Calculated properties

| compound | space group | method | remark | result |
|---|---|---|---|---|
| Y3TiO6 | Ia-3, cubic | r²SCAN+U | - | unit cell volume 1113 Å³; number of atoms in the cell 80 |
| LuPo | Fm-3m, cubic | r²SCAN | doubtful | unit cell volume (Z = 4) 239.4 Å³; volume per atom 29.92 Å³ |
| Gd2O3 | P-4m2, tetragonal | GGA-PBEsol | - | unit cell volume 79.47 Å³; number of formula units Z 1 |
| Ca2Mg2SiGe | Pmc2_1, orthorhombic | r²SCAN+D3(BJ) | - | unit cell volume (12 atoms) 270.8 Å³ |
| BaAg2MnBr8 | P-1, triclinic | r²SCAN+U+rVV10 | - | unit cell volume 358.8 Å³; number of atoms in the cell 12 |
| BaMn3Cr4O12 | Im-3 | r²SCAN+U | - | unit cell volume 410.8 Å³; number of formula units Z 2; volume per atom 10.27 Å³ |
| WTeSe3Br | P-1 | r²SCAN+rVV10 | - | unit cell volume 322.2 Å³; number of formula units Z 2 |
| In4SeS3 | P6_3/mmc, hexagonal | r²SCAN+rVV10 | - | unit cell volume 872.3 Å³; number of formula units Z 4 |
| Ca2ZnO3 | P-3m1, trigonal | SevenNet-0+D3(BJ) (machine-learned potential) | - | unit cell volume 73.75 Å³; number of formula units Z 1 |
| ScS | P6_3/mmc, hexagonal | PET-OMAD-S (machine-learned potential) | - | unit cell volume (Z = 2) 69.47 Å³ |
| Cs2SeBr6 | Fm-3m, cubic | GGA-PBEsol | - | unit cell volume (Z = 4) 1219 Å³ |
| NaGeSb | P6_3mc, hexagonal | r²SCAN+SOC | - | unit cell volume (6 atoms) 167.1 Å³; volume per atom 27.86 Å³ |
| Ta2S5 | C2/m | GGA-PBEsol | - | unit cell volume 349.7 Å³; number of atoms in the cell 14 |
| Ga3AlP3N | Amm2, orthorhombic | r²SCAN | - | unit cell volume (Z = 2) 282.2 Å³; volume per atom 17.64 Å³ |
| BiSb | P6_3mc, hexagonal | PBE+D3(BJ) | - | unit cell volume (Z = 2) 161.5 Å³ |
| SeO2 | P2_12_12_1, orthorhombic | r²SCAN | - | unit cell volume 179.3 Å³; number of atoms in the cell 12 |